compound, symmetry, theory, result
monoclinic BaF7GaZn, "P21/c, no. 14", r²SCAN0, magnetic moment per formula unit 0.00 μB
rhombohedral CoIr3O12Rb6, "R-3, no. 148", PBE+U, magnetic moment 0.00 μB per formula unit
tetragonal Be5Cu5Zn2, "P4mm, no. 99", r²SCAN, magnetic moment 0.00 μB/formula unit
cubic TeTh, "Fm-3m, no. 225", r²SCAN+rVV10, magnetic moment 0.00 μB per formula unit